Calculated properties

## Ag2SnTe2Se (Cmc21), (201) surface
r²SCAN+rVV10 results
remark: perhaps lowered by a distortion
surface energy: 0.37 J/m2

## intermetallic TmFePd6 (P4/mmm, No. 123), (113) surface
r²SCAN results
surface energy: 1.66 J/m2